Computed values

- LiLa2NbO6 (space group R3): PBEsol cell volume V (hexagonal axes) 371.6 Å³, number of formula units Z 3
- SrCl$_{2}$·H$_{2}$O (space group Pnma): r2SCAN cell volume V 401.0 Å³, number of formula units Z 4, volume per atom 16.71 Å³